Computed values

Sr2InTaO6 in P21/c, no. 14, Ti_Ta by HSE => (1−/1+) transition level above the valence band 1.13 eV, (1−/1+) transition level below the conduction band 4.72 eV, (2−/1−) double acceptor level above the valence band 5.09 eV, (2−/1−) double acceptor level below the conduction band 0.75 eV
SrIrPtSn2 (101) in P4/nmm, no. 129, terminated by 2 Sr over PtSn by r²SCAN => E_vac − EF 2.18 eV
Ta2WGe2 in P4/mbm, no. 127, under biaxial strain of -3% in the (001) plane by mBEEF => density of states within about 0.2 eV of the Fermi energy 0.527 states/eV per atom
Ta4Co5As5 in I-4 by r²SCAN => n-type DOS effective mass 6.0 m_e, CB effective density of states at 300 K 3.7e+20 cm^-3, energy difference between the first and second conduction bands 0.01 eV, effective mass of holes 6.0 m_e, valence band DOS mass 11 m_e, VB effective density of states at 300 K 9.6e+20 cm^-3
monolayer InOBr stacked on monolayer phosphorene by HSE06 with r²SCAN's spin-orbit shift => theoretical bandgap of phosphorene 1.55 eV, theoretical bandgap of InOBr 3.65 eV
Ca7Tl3O2 in Cmmm, no. 65 by vdW-DF-cx => net magnetization 0.00 μ_B/atom
rhombohedral PrAlO3 by r²SCAN => average vibrational frequency of the praseodymium atoms 139 cm-1, average vibrational frequency of the aluminum atoms 435 cm-1, average vibrational frequency of the oxygen atoms 449 cm-1
SrMnF5 in C2/c, no. 15 by HSE => maximum absolute local magnetic moment on Mn (atomic-sphere integration) 3.26 μ_B